formula & space group & case & functional & result \\
\hline
Pb3SnSe4 & P4/mmm & - & r²SCAN-L & V/N 29.2 Å³ per atom \\
La2CrRu3P4 & P-4m2 & - & DFT (r2SCAN) & spin polarization near the Fermi level -2.40 %; largest on-site spin moment 3.300 μB \\
FeScO2Cl2 & Pmm2 & - & r²SCAN+U+rVV10 & energy above the ground-state hull 29 meV per atom; crystal density 3.24 g/cm³ \\
BaMgZnGa & R3m & - & DFT (r2SCAN) & real part ε1 of the complex permittivity for 633 nm light -6.9; Im(ε) at 633 nm 15 \\
AgCr2PaO8 & I-4m2 & - & hybrid DFT (HSE06) & calculated band gap Eg 2.02 eV \\
V4MoGe3 & I4/mcm & - & DFT (PBEsol) & E_form -0.38 eV per atom \\
Mg2SnSiAs4 & I-4 & CB electrons & r²SCAN + spin-orbit coupling & Seebeck coefficient at 300 K and a carrier concentration of 1e+18 cm⁻³ -346 uV/K; Seebeck coefficient at 300 K and a carrier concentration of 1e+19 cm⁻³ -200 uV/K; Seebeck coefficient at 300 K and a carrier concentration of 1e+20 cm⁻³ -108 uV/K; Seebeck coefficient at 300 K and a carrier concentration of 1e+21 cm⁻³ -46 uV/K \\
CaIn2O4 & Fd-3m & In vacancy, in the growth that favours it most & r²SCAN with HSE06 band edges & formation energy (EF = Eg/2) 5.57 eV \\